Computed values

CrAs$_3$O$_6$ (Ima2) was studied in r2SCAN+U, where its density equals 4.39 g/cm³ and its energy above competing phases equals 58 meV/atom. Within r2SCAN, LuUB$_8$ (Cmmm) is found to have a density of 8.37 g/cm³, an energy above competing phases of 11 meV/atom, a cohesive energy of 6.50 eV/atom and a states at Fermi level of 0.21 per eV per atom.